We ran r2SCAN meta-GGA on cubic SnZr3 in Pm-3m, cubic and found that its cell volume (Z = 1) is 89.14 Å³. When B1 OZn is calculated with PET-OMAD-S (machine-learned potential), the unit cell volume is 77.71 Å³, the number of formula units Z is 4 and the volume per atom is 9.714 Å³. We ran DFT (PBEsol) on CoAg3Cu4 in P2/m and found that its unit cell volume (8 atoms) is 106.5 Å³. When hexagonal C2CdZr3 in P6_3/mmc, hexagonal is calculated with PET-OMat-S (machine-learned potential), the conventional cell volume (12 atoms) is 200.5 Å³. We ran DFT (PBE) on rhombohedral O12Sc4Ti2Zr in R-3, rhombohedral and found that its unit cell volume (hexagonal axes) is 653.3 Å³ and its number of formula units Z is 3. We ran r²SCANh on orthorhombic Lu2MgO6Ti in Ibca, orthorhombic and found that its unit-cell volume (80 atoms) is 968.0 Å³ and its volume per atom is 12.10 Å³. When monoclinic PdPtTi10 in C2/m, monoclinic is calculated with HSE06 hybrid DFT, the unit-cell volume is 393.1 Å³ and the number of formula units Z is 2. We ran r²SCAN+rVV10 on monoclinic Cs3Dy2NdTe6 in C2/m, monoclinic and found that its unit cell volume is 947.0 Å³, its number of atoms in the cell is 24 and its volume per atom is 39.46 Å³. When tetragonal AlSn3 in P4/mmm, tetragonal is calculated with PET-OMAD-S (machine-learned potential), the unit cell volume (Z = 1) is 95.48 Å³. When trigonal FeIO6Rb in P312, trigonal is calculated with r²SCAN+U, the unit cell volume (9 atoms) is 144.5 Å³. When trigonal AlCuS2 in P3m1, trigonal is calculated with r²SCAN+rVV10, the unit-cell volume is 65.00 Å³, the number of formula units Z is 1 and the volume per atom is 16.25 Å³. We ran MACE-MPA-0 (machine-learned potential) on Zr3Ti3Ga2 in P-6m2 and found that its unit-cell volume is 147.7 Å³ and its number of formula units Z is 1.